Simulation summary

| compound | symmetry | method | result |
|---|---|---|---|
| triclinic LuCo₈O₁₆P₃F₄ | P1 | r²SCAN+U | unit-cell volume (Z = 1) 369.3 Å³ |
| orthorhombic MoW₃GeSi₇ | Pmm2 | DFT-PBEsol | unit cell volume 162.6 Å³; number of atoms in the cell 12 |